DFT results

| compound | space group | system | theory | out-of-plane displacement of outer strontium atoms (positive away from the slab centre) [Å] |
|---|---|---|---|---|
| SrPd2P2 | I4/mmm | (101) surface, ending in half a plane of Sr over Pd | r²SCAN | -0.11 |